{"formula": "Li2ZnGeSe4", "sg": "I-4, tetragonal", "xc": "DFT-r2SCAN", "calculated VBM–CBM gap [eV]": 2.28, "experiment": "Li2ZnGeSe4 (monoclinic, Pc): band gap = 2.5 eV (approximate value)"}
{"formula": "C11H13N2O5PZn", "sg": "P21", "xc": "r2SCAN+rVV10", "G-modulus [GPa]": 7.6, "modulus of elasticity in tension [GPa]": 20.1, "Poisson ratio": 0.32, "density [g/cm3]": 1.84, "bulk modulus −V(∂P/∂V) [GPa]": 18.4, "universal anisotropy index A^U": 4.5}
{"formula": "ZnTiO3 (110)", "sg": "Cmc21, orthorhombic", "case": "11.8 Å film", "xc": "WC", "conduction band minimum below the vacuum level [eV]": 4.04}
{"formula": "ZnCr2TiO6", "sg": "R3, rhombohedral", "xc": "r2SCAN+U", "opposite-spin valence band edge below the VBM [eV]": 1.07, "fully spin-polarised energy range at the bottom of the conduction band [eV]": 0.01}
{"formula": "Ba4Ir3TaO12", "sg": "R-3m, rhombohedral", "xc": "DFT-r2SCAN", "dNN(Ta–O) [angstrom]": 1.99, "dNN(Ir–O) [angstrom]": 2.03, "dNN(Ba–O) [angstrom]": 2.77}
{"formula": "AgIn2SbTe2", "sg": "Cmc21", "case": "interstitial H", "xc": "r2SCAN+rVV10 with HSE06 band edges", "remark": "further charges may be stable", "(+/−) charge transition level above the VBM [eV]": 0.45, "(+/−) charge transition level below the CBM [eV]": 0.02}
{"formula": "KGaTe2", "sg": "I-42d, tetragonal", "xc": "DFT-HSE06", "calculated VBM–CBM gap [eV]": 2.20}
{"formula": "Lu7Te", "sg": "Cmcm, orthorhombic", "xc": "DFT-r2SCAN", "plasma energy ħω_p [eV]": 2.01, "rms electron group velocity at EF [×10⁵ m/s]": 2.16, "electrical resistivity times electron MFP [×10⁻¹⁶ Ω m²]": 28.5, "ωp,min [eV]": 1.12, "largest principal value of ωp [eV]": 3.07, "resistivity–mean free path product along the best axis [×10⁻¹⁶ Ω m²]": 13.0}
{"formula": "Ag2MgTeSe4", "sg": "Imma, orthorhombic", "xc": "DFT-r2SCAN", "bulk modulus [GPa]": 65}
{"formula": "AuTlI4", "sg": "C2/m, monoclinic", "case": "at 0.5 GPa", "xc": "HSEsol", "calculated Eg (direct) [eV]": 1.039, "median photon energy of the optical transitions [eV]": 3.462}
{"formula": "Bi2AlS4I", "sg": "C2/m, monoclinic", "xc": "SOGGA11-X", "calculated VBM–CBM gap [eV]": 3.80}
{"formula": "CaCO3", "sg": "P321, trigonal", "case": "valence-band holes", "xc": "r2SCAN + spin-orbit coupling", "600 K Seebeck coefficient when doped to 1e+18 carriers per cubic centimeter [μV/K]": 832, "600 K Seebeck coefficient when doped to 1e+19 carriers per cubic centimeter [μV/K]": 634, "600 K Seebeck coefficient when doped to 1e+20 carriers per cubic centimeter [μV/K]": 436, "600 K Seebeck coefficient when doped to 1e+21 carriers per cubic centimeter [μV/K]": 240}